When a lithium atom occupying a mercury lattice site in InHg2CuS4 (space group Pmn2_1) (Δμ at the growth limit of lowest defect ΔHf) is calculated with r²SCAN with HSE06 band edges, the formation energy with Fermi level at valence band top (charge +1) is 1.13 eV, the formation energy with Fermi level at valence band top (charge 0) is 0.77 eV and the formation energy with Fermi level at valence band top (charge -1) is 0.80 eV.
We ran r²SCAN with HSE06 band edges on Ga on Mg's site in Ba2MgGa2P4 (space group C2/m) (in the growth that favours it most) and found that its formation energy with Fermi level at valence band top (charge +1) is 0.18 eV, its formation energy with Fermi level at valence band top (charge 0) is 1.09 eV and its formation energy with Fermi level at valence band top (charge -1) is 2.46 eV.
When interstitial hydrogen in half-Heusler BiCoZr (Δμ at the growth limit of lowest defect ΔHf) is calculated with r²SCAN with HSE06 band edges (remark: further charges may be stable), the formation energy with Fermi level at valence band top (charge +1) is 0.43 eV and the formation energy with Fermi level at valence band top (charge -1) is 2.87 eV.
We ran r²SCAN with HSE06 band edges on a native arsenic interstitial in WZ AlAs (Δμ at the growth limit of lowest defect ΔHf) (remark: further charges may be stable) and found that its formation energy with Fermi level at valence band top (charge -3) is 9.63 eV.
When F on S's site in Cu3PSe3S (space group Cm) (in the growth that favours it most) is calculated with r²SCAN with HSE06 band edges, the formation energy with Fermi level at valence band top (charge -1) is 1.95 eV.
When C on P's site in CdGa4P4S (space group R3m) (site 3a at 0 0 0.25, in the growth that favours it most) is calculated with r²SCAN with HSE06 band edges, the formation energy with Fermi level at valence band top (charge 0) is 2.16 eV and the formation energy with Fermi level at valence band top (charge -1) is 2.22 eV.
When a germanium-on-copper antisite defect in CdCu2GeTe4 (space group I-42m) (Δμ at the growth limit of lowest defect ΔHf) is calculated with r²SCAN+rVV10 with HSE06 band edges (remark: further charges may be stable), the formation energy with Fermi level at valence band top (charge +2) is 1.01 eV, the formation energy with Fermi level at valence band top (charge +1) is 0.91 eV and the formation energy with Fermi level at valence band top (charge 0) is 1.57 eV.
When a native sulfur interstitial in Cd5OS4 (space group I-4m2) (Δμ at the growth limit of lowest defect ΔHf) is calculated with r²SCAN with HSE06 band edges, the formation energy with Fermi level at valence band top (charge +2) is 0.35 eV, the formation energy with Fermi level at valence band top (charge +1) is 0.69 eV and the formation energy with Fermi level at valence band top (charge 0) is 1.70 eV.
When interstitial Mg in rutile MgF2 (space group P42/mnm) (in the growth that favours it most) is calculated with r²SCAN with HSE06 band edges (remark: further charges may be stable), the formation energy with Fermi level at valence band top (charge +2) is -10.76 eV, the formation energy with Fermi level at valence band top (charge +1) is -2.37 eV and the formation energy with Fermi level at valence band top (charge 0) is 5.61 eV.
We ran r²SCAN with HSE06 band edges on an oxygen vacancy in Ti2In2O7 (space group C2/m) (Wyckoff 2c, x = 0, y = 0, z = 0.5, in the chemical potential limit that most favors the defect) (remark: further charges may be stable) and found that its formation energy with Fermi level at valence band top (charge +2) is -4.51 eV, its formation energy with Fermi level at valence band top (charge +1) is -0.68 eV and its formation energy with Fermi level at valence band top (charge 0) is 2.93 eV.
We ran r²SCAN+rVV10 with HSE06 band edges on a sulfur atom occupying an oxygen lattice site in β-V2O5 (Wyckoff position 2e at (0.68, 0.25, 0.0), chemical potentials fixed by the host's decomposition products) (remark: further charges may be stable) and found that its formation energy with Fermi level at valence band top (charge +4) is -4.28 eV, its formation energy with Fermi level at valence band top (charge +3) is -1.56 eV, its formation energy with Fermi level at valence band top (charge +2) is -0.11 eV, its formation energy with Fermi level at valence band top (charge +1) is 2.08 eV and its formation energy with Fermi level at valence band top (charge 0) is 4.44 eV.
When a magnesium atom occupying a copper lattice site in HgCu2SiTe2S2 (space group C2) (Δμ at the growth limit of lowest defect ΔHf) is calculated with r²SCAN with HSE06 band edges, the formation energy with Fermi level at valence band top (charge +1) is 0.32 eV, the formation energy with Fermi level at valence band top (charge 0) is 1.32 eV and the formation energy with Fermi level at valence band top (charge -1) is 2.98 eV.
We ran r²SCAN+rVV10 with HSE06 band edges on a sulfur vacancy in InAsS3 (space group Cmc2_1) (at (0, 0.08, 0.34) on Wyckoff site 4a, growth optimized to form this defect) (remark: further charges may be stable) and found that its formation energy with Fermi level at valence band top (charge +2) is -0.31 eV, its formation energy with Fermi level at valence band top (charge 0) is 1.68 eV, its formation energy with Fermi level at valence band top (charge -1) is 2.77 eV and its formation energy with Fermi level at valence band top (charge -2) is 3.86 eV.
When a native yttrium interstitial in CuYTe2 (space group P3m1) (Δμ at the growth limit of lowest defect ΔHf) is calculated with r²SCAN+rVV10 with HSE06 band edges (remark: further charges may be stable), the formation energy with Fermi level at valence band top (charge +1) is 2.91 eV.
When a native sulfur interstitial in ordered W0.5Mo0.5S2 (space group Amm2) (Δμ at the growth limit of lowest defect ΔHf) is calculated with r²SCAN+rVV10 with HSE06 band edges (remark: further charges may be stable), the formation energy with Fermi level at valence band top (charge 0) is 2.92 eV.
We ran r²SCAN with HSE06 band edges on Ti on Zn's site in ZnInGaO4 (space group R3m) (in the growth that favours it most) (remark: further charges may be stable) and found that its formation energy with Fermi level at valence band top (charge +2) is -5.39 eV, its formation energy with Fermi level at valence band top (charge +1) is -2.49 eV and its formation energy with Fermi level at valence band top (charge 0) is 0.49 eV.